Simulation summary

With HSE06, we obtain for clathrate-I Ba4Cu3Ge20 a unit cell volume of 1231 Å³ and a number of atoms in the cell of 54.
With r2SCAN+rVV10, we obtain for cubic cesium potassium antimonide a unit cell volume (Z = 4) of 624.3 Å³.
Calculations on BaPdSe2 (space group Cmcm, orthorhombic) with r2SCAN+rVV10 yield a volume of the unit cell of 449.4 Å³ and a number of formula units Z of 4.
With r2SCAN+rVV10, we obtain for Mn6Si (space group R-3m, rhombohedral) (remark: doubtful: the run may have ended in a false, metastable or unconverged electronic or spin state) a volume of the conventional unit cell (hexagonal axes) of 298.7 Å³ and a number of atoms in the cell of 21.
With HSEsol, we obtain for Li2Be2PSb (space group P4mm, tetragonal) a volume of the conventional unit cell (6 atoms) of 90.71 Å³.
With PET-OMat-S (machine-learned potential), we obtain for Ti2NbN3 (space group P-3m1, trigonal) a volume of the conventional unit cell of 60.47 Å³ and a number of formula units Z of 1.
With r2SCAN+rVV10, we obtain for potassium hexachlorotantalate(V) (space group I-4, tetragonal) a cell volume (Z = 2) of 459.2 Å³.
With r2SCAN, we obtain for CaAu6Zn2 (space group P6/mmm, hexagonal) a conventional cell volume of 189.8 Å³ and a number of formula units Z of 1.
With PBEsol, we obtain for YGeNO2 (space group I2_12_12_1, orthorhombic) a unit cell volume (20 atoms) of 216.5 Å³.
Calculations on HfFe2Si2 (space group I4/mmm, tetragonal) with r2SCAN yield a cell volume (10 atoms) of 140.1 Å³.
Calculations on face-centered tetragonal indium with BLYP (remark: doubtful) yield a volume of the unit cell of 63.55 Å³ and a number of atoms in the cell of 2.
With r2SCAN, we obtain for CoRuF6 (space group R-3, rhombohedral) a unit cell volume (hexagonal axes, Z = 3) of 297.1 Å³.
With r2SCAN+D3(BJ), we obtain for Y3AlN4 (space group Pm) a unit cell volume of 124.0 Å³, a number of atoms in the cell of 8 and a volume per atom of 15.50 Å³.
With r2SCAN, we obtain for TeSe2 (space group P2/c, monoclinic) a unit cell volume of 199.2 Å³, a number of atoms in the cell of 6 and a volume per atom of 33.20 Å³.
With r2SCAN, we obtain for TlPbBr3 (space group R3c) a conventional cell volume (hexagonal axes) of 1163 Å³ and a number of atoms in the cell of 30.
With PET-OMat-S (machine-learned potential), we obtain for Pd8ZnIn2 (space group C2/m, monoclinic) a unit cell volume (22 atoms) of 354.9 Å³.